DFT results

[DFT (r2SCAN)] LiS8 [Cm], at 3 GPa: V/N = 20 Å³/atom
[DFT (r2SCAN)] CdEr2Ge2 [P4/mbm]: V/N = 22 Å³/atom